Simulation summary

At the DFT (PBEsol) level, Al4 B1 P5 (R3m) shows a lowest q = 0 optical phonon frequency ν_opt (minus sign if imaginary) of 70.16 cm⁻¹. At the hybrid DFT (HSE06) level, Al2 As2 In1 P1 (Immm) shows a lowest q = 0 optical phonon frequency ν_opt (minus sign if imaginary) of 83.87 cm⁻¹. At the DFT (PBEsol) level, molybdenum mononitride (P6₃/mmc) (under biaxial strain of -2.4% in the (10-10) plane) shows a lowest q = 0 optical phonon frequency ν_opt (minus sign if imaginary) of 122.1 cm⁻¹. At the HSE06+D3(BJ) level, F2 O3 Te2 (P-1) (under biaxial strain of -1% in the (001) plane) shows a lowest q = 0 optical phonon frequency ν_opt (minus sign if imaginary) of 78.73 cm⁻¹. According to DFT (PBEsol), Al1 Ga5 N2 P4 (P3m1) (under biaxial strain of -0.8% in the (11-20) plane) has a lowest q = 0 optical phonon frequency ν_opt (minus sign if imaginary) of 48.75 cm⁻¹. At the HISS level, Cu1 Fr5 O2 Te1 (P4/mmm) (under biaxial strain of -3% in the (110) plane) shows a lowest q = 0 optical phonon frequency ν_opt (minus sign if imaginary) of 26.05 cm⁻¹. According to AM05, magnesium boronitride (P6₃/m) has a lowest q = 0 optical phonon frequency ν_opt (minus sign if imaginary) of 231.0 cm⁻¹. According to DFT (r2SCAN), Zn1 Zr5 (P-62m) (applied [1-100]–[11-20] shear of +2.25%) has a lowest q = 0 optical phonon frequency ν_opt (minus sign if imaginary) of 69.65 cm⁻¹. At the rVV10 level, stannous bromide (C2/m) (P = 6 GPa) shows a lowest q = 0 optical phonon frequency ν_opt (minus sign if imaginary) of 39.28 cm⁻¹. According to DFT (r2SCAN), Mg2 Ni1 Sc2 (I4/mmm) has a lowest q = 0 optical phonon frequency ν_opt (minus sign if imaginary) of 119.1 cm⁻¹. At the DFT (PBEsol) level, Ac1 Br1 S1 (P4/nmm) (uniaxially strained by +2.4% along [001], zero transverse strain) shows a lowest q = 0 optical phonon frequency ν_opt (minus sign if imaginary) of 60.06 cm⁻¹, an average electronic part of the relative permittivity of 4.947, a long-wavelength refractive index n_∞ averaged over polarisation directions of 2.224 and a n_e − n_o of -0.091. According to PET-OMAD-S (machine-learned potential), As4 Mg3 P2 Sr3 (P-62m) (remark: doubtful: the cells may differ in a second way, such as a distortion that only some of them made, so their differences needn't come from the stated change) has a lowest q = 0 optical phonon frequency ν_opt (minus sign if imaginary) of 61.55 cm⁻¹. At the DFT (r2SCAN) level, aluminium tetraoxycarbide (I-4) shows a lowest q = 0 optical phonon frequency ν_opt (minus sign if imaginary) of 272.3 cm⁻¹. According to BEEF-vdW, L21 TaCo₂Al has a lowest q = 0 optical phonon frequency ν_opt (minus sign if imaginary) of 194.7 cm⁻¹. According to rVV10, arsenic(III) fluoride (Pna2₁) (P = 4.5 GPa) has a lowest q = 0 optical phonon frequency ν_opt (minus sign if imaginary) of 49.72 cm⁻¹. According to DFT (PBEsol), Ti2CuNi3Al2 (P-4m2) has a lowest q = 0 optical phonon frequency ν_opt (minus sign if imaginary) of 89.51 cm⁻¹, a ρ_ab (phonon-limited, 300 K) of 43.51 μΩ cm, a c-axis electron-phonon resistivity at room temperature of 42.48 μΩ cm, an electron-phonon mass enhancement parameter λ of 0.495 and an electron mean free path at room temperature of 2.919 nm. At the hybrid DFT (HSE06) level, CrB-type scandium monosilicide (P = 5 GPa) shows a lowest q = 0 optical phonon frequency ν_opt (minus sign if imaginary) of 202.2 cm⁻¹. At the rVV10 level, F2 Pt1 S6 (C2/m) shows a lowest q = 0 optical phonon frequency ν_opt (minus sign if imaginary) of 49.86 cm⁻¹. According to PET-OMAD-S (machine-learned potential), C2 Mo4 P1 Si1 (P-6m2) has a lowest q = 0 optical phonon frequency ν_opt (minus sign if imaginary) of 93.71 cm⁻¹. At the hybrid DFT (HSE06) level, calcium dioxide (Cmcm) shows a lowest q = 0 optical phonon frequency ν_opt (minus sign if imaginary) of 56.87 cm⁻¹. At the DFT (r2SCAN) level, Cu1 La2 Pt1 (Amm2) ((100) biaxial strain, ε_∥ = -3.6%, ε_⊥ = 0) shows a lowest q = 0 optical phonon frequency ν_opt (minus sign if imaginary) of 73.95 cm⁻¹. According to MACE-MPA-0 (machine-learned potential), Cd1 Cu2 Ge1 Se3 Te1 (Cm) (+1% axial strain in the [010] direction) has a lowest q = 0 optical phonon frequency ν_opt (minus sign if imaginary) of 45.42 cm⁻¹. At the DFT (LDA) level, Ni2 Si2 Ta1 (I4/mmm) shows a lowest q = 0 optical phonon frequency ν_opt (minus sign if imaginary) of 137.9 cm⁻¹. According to MACE-MPA-0 (machine-learned potential), Au2AgPdIn2 (C2) (remark: doubtful: the cells may differ in a second way, such as a distortion that only some of them made, so their differences needn't come from the stated change) has a lowest q = 0 optical phonon frequency ν_opt (minus sign if imaginary) of 44.97 cm⁻¹.